Calculated properties

We ran HSE on trigonal SiC in P3m1 and found that its cell volume V (Z = 5) is 102.8 Å³ and its volume per atom is 10.28 Å³. We ran r²SCAN on triclinic Ru2Zn2O5 in P1 and found that its cell volume V (Z = 8) is 817.2 Å³. We ran r2SCAN+rVV10 on triclinic Nb2SnO5 in P1 and found that its cell volume V (80 atoms) is 1178 Å³. When trigonal Ge2SbAlTe5 in P3m1 is calculated with rev-vdW-DF2, the cell volume V (Z = 1) is 255.7 Å³ and the volume per atom is 28.41 Å³.